- tetragonal InAgGeSe₄ (No. 82): r2SCAN+rVV10 Ag c-axis RMS displacement at 298 K 0.162 Å, Ag RMS displacement ⊥ c at 298 K 0.153 Å, In c-axis RMS displacement at 298 K 0.116 Å, In RMS displacement ⊥ c at 298 K 0.123 Å, Ge c-axis RMS displacement at 298 K 0.104 Å, Ge RMS displacement ⊥ c at 298 K 0.105 Å
- ZrPd6Al (P4/mmm): r2SCAN elastic constant C11 247 GPa, elastic constant C12 156 GPa, elastic constant C13 150 GPa, elastic constant C33 245 GPa, elastic constant C44 102 GPa, elastic constant C66 93.1 GPa